Computed values

Compound, Space group, Theory, Computed minimum direct energy gap [eV], Computed E_g (with SOC) [eV], "Computed direct gap E_g,dir with spin-orbit coupling included [eV]"
Ca₃BiP, P2₁/m, hybrid DFT (HSE06), 0.81, 0.67, 0.67